At the r²SCAN+rVV10 level, Ba2LaInS5 (Cmc2_1) shows a constant-volume specific heat capacity at 298 K of 0.306 J g⁻¹ K⁻¹.